Within HSE, N on O's site in alpha-ZnP2O6 in C2/c (site 8f at 0.15 0.49 0.46) (remark: further charges may be stable) is found to have a transition level above valence band (0/-1) of 2.34 eV and a transition level below conduction band (0/-1) of 4.74 eV. Li2CeTeO6 in R-3 was studied in r²SCAN, where its calculated band gap equals 2.1 eV. Free carriers (electrons) in Ba2PdTiO6 in Fm-3m was studied in r2SCAN+SOC (remark: The undoped crystal's own electrons and holes change the coefficient by 10 μV/K or more up to 10¹⁸ per cm³ at 600 K and up to 10¹⁹ at 900 K, and the second set's often at heavier doping and lower temperature too. Those values hang on the gap, and on giving electrons and holes the same relaxation time. r2SCAN usually makes a gap too narrow. HSE06 gives these bands a gap of 2.05 eV), where its Seebeck coefficient at 600 K (doping 1e+18 per cm³) equals -661 μV/K, its Seebeck coefficient at 600 K (doping 1e+19 per cm³) equals -478 μV/K, its Seebeck coefficient at 600 K (doping 1e+20 per cm³) equals -280 μV/K and its Seebeck coefficient at 600 K (doping 1e+21 per cm³) equals -91 μV/K. Within r2SCAN with HSE06's shift, amorphous Se0.58As0.42 (remark: a learned potential made the glass; this method failed a lab check: Tauc gap, between like materials) is found to have a calculated Tauc gap of 1.601 eV. Lu2Mo4O15 in P21/c was studied in r2SCAN+SOC, where its valence spin splitting equals 0.00 meV, its valence spin splitting coefficient α equals 0.00 eV Å, its conduction spin splitting equals 0.00 meV and its conduction spin splitting coefficient α equals 0.00 eV Å. Within r2SCAN with HSE06 band edges, a F vacancy (V_F) in tetragonal LaOF (remark: further charges may be stable) is found to have a unpaired electrons (charge +1) of 0.00, a unpaired electrons (charge 0) of 1 and a unpaired electrons (charge -1) of 0.00. ZrTiAgAu in P4mm was studied in r²SCAN, where its bulk modulus equals 126 GPa. Li3V2O2(PO4)2 in P-1 was studied in r2SCAN+U, where its other spins edge below the valence band top equals 2.16 eV and its other spins edge above the conduction band bottom equals 1.06 eV. Li3CuP3 in C2/m was studied in r²SCAN, where its resistivity times mean free path along worst axis equals 83.6 ×10⁻¹⁶ Ω m². Within r²SCAN, Sc2MnSi2 in C2/m (remark: metallic, and in good metals electrons carry most of the heat) is found to have a bulk over shear modulus of 1.31, a longitudinal sound speed of 7.23 km/s, a transverse sound speed of 4.44 km/s, a mean sound speed of 4.90 km/s, a Debye temperature of 566 K and a minimum lattice thermal conductivity of 1.3 W/(m K). amorphous Te0.83Sb0.17 was studied in r2SCAN+rVV10 (remark: a learned potential made the glass; this method failed its lab check; its conductivities tend to be low), where its Allen-Feldman thermal conductivity (100 K) equals 0.144 W/(m K), its Allen-Feldman thermal conductivity (150 K) equals 0.149 W/(m K), its Allen-Feldman thermal conductivity (200 K) equals 0.151 W/(m K), its Allen-Feldman thermal conductivity (250 K) equals 0.152 W/(m K), its Allen-Feldman thermal conductivity (400 K) equals 0.153 W/(m K) and its Allen-Feldman thermal conductivity (500 K) equals 0.154 W/(m K). Within r²SCAN, CaNi9Al9 in R3m is found to have a calculated band gap of 0.0 eV. Pd2Ga on InAlP2(001) was studied in r2SCAN with HSE06 band edges (remark: this method failed its lab check), where its electron barrier equals 1.31 eV and its hole barrier equals 0.92 eV. Within r²SCAN, the (111) facet of full-Heusler Co2MnAl (terminated by half a layer of Co over Mn) is found to have a work function of 4.1 eV. Within G0W0 from r2SCAN, Ba2In2Bi3 in Cmcm (start: r²SCAN) is found to have a lifetime of electrons at 2 eV by G0W0 of 9.7 fs, an inelastic mean free path of electrons at 2 eV by G0W0 of 3.7 nm, a lifetime of holes at 2 eV by G0W0 of 4.5 fs, an inelastic mean free path of holes at 2 eV by G0W0 of 1.6 nm and an inelastic mean free path of electrons at 5 eV by G0W0 of 0.8 nm. Within r²SCAN, Ce2FeO2S2 in C2/m is found to have a field gradient Vzz (Fe) of 5.03 ×10²¹ V/m², a field gradient's asymmetry (Fe) of 0.23, a field gradient Vzz (O) of 2.10 ×10²¹ V/m², a field gradient's asymmetry (O) of 0.29, a quadrupole coupling size (O) of 1.30 MHz and a highest NQR line (O) of 0.384 MHz. La6In2ON in Fm-3m was studied in r2SCAN+rVV10, where its reflectance (450 nm) equals 56 %, its reflectance (550 nm) equals 54 %, its reflectance (633 nm) equals 60 % and its reflectance (650 nm) equals 61 %. Within r²SCAN, the (100) facet of Al2MoO6 in P4_2/mnm (6.7 Å film) is found to have a surface electron affinity of 6.6 eV. Within r2SCAN+U, Fe21Ga7O40 in C2 is found to have an energy of formation of -1.8 eV/atom. Ba7PtAl16O32 in P1 was studied in r2SCAN0, where its calculated band gap equals 4.2 eV. xenotime-type ScAsO4 was studied in GW (G0W0 from r2SCAN), where its calculated band gap equals 6.9 eV. LaTaON2 in Fmmm was studied in a search for surface states (r2SCAN) (remark: may differ on a face or cut of like energy; the crystal distorts in a learned potential), where its calculated reach of empty surface states into the gap equals 0.00 eV, its calculated reach of filled surface states into the gap equals 0.00 eV and its calculated part of the gap that surface states fill equals 0.00 eV. Be2Si2BiAs3 in C2 was studied in mTASK, where its mean electron mass equals 0.28 m_e. Within HSE, the (001) facet of BaAgP3O9 in P2_12_12_1 (terminated by O over O and BaO, from the bulk band edges) is found to have a surface ionization energy of 6.6 eV. Within r2SCAN with HSE06 band edges, a Sb dopant on a Ge site (Sb_Ge) in SrCu2GeSe4 in Ama2 is found to have an emission width at 300 K (electron capture at charge +1) of 0.28 eV. Within rVV10, a sheet of VMn3Te8 in R-3m (1 layer) is found to have a cleavage energy of 0.5 J/m2. In3BP3As in Amm2 was studied in PET-OMat-S (machine-learned potential), where its lowest optical phonon at the zone centre (negative if imaginary) equals -26.71 cm⁻¹. Ca2Cu4InSn3 in P-4m2 was studied in r²SCAN, where its states at the Fermi level equals 0.37 per eV per atom. Si-vacancy-assisted migration of Si-site Ga in 3C-SiC (charge state -2, unpaired electrons: 3) was studied in RPA+ on HSE06's orbitals (remark: The lowest form has the vacancy as far from the guest as the definition allows, so they may repel, and be kept together only by the definition; If the spin changes on the way, to 1 unpaired electrons, the barrier in r2SCAN could be as low as 3.69 eV; If the spin changes on the way, to 1 unpaired electrons, the barrier in HSE06 could be as low as 3.60 eV; HSE06's gap at that k-point is only 0.49 eV in one structure, and the RPA is unsure at small gaps; The program warned of lost_moment; this method missed its lab check), where its migration barrier (in all three dimensions) equals 3.86 eV. A neutral vanadium-on-Bi antisite defect (site 2 of 2) in Bi4V2O11 in P-1 (34-atom cell) was studied in r²SCAN, where its net spin moment of the cell equals 2 μB. Y2Ti2O7 in P21 was studied in HSE, where its calculated least direct gap equals 4.73 eV. When Ti2S (Pnnm) is measured, the band gap is 0 eV (metallic, no gap). Within HSE, Ti2S in Pnnm is found to have a calculated band gap of 0.0 eV.